Compound  Functional  Wad (unrelaxed) [J m⁻²]  out-of-plane spacing between the 2D layer and the electrode [Å]  Contact work function [eV]  Change in E_vac after adding the 2D layer [eV]
Ru(101̄1)/1L ZrSe₂ contact  r2SCAN+rVV10  1.885  2.021  5.010  0.023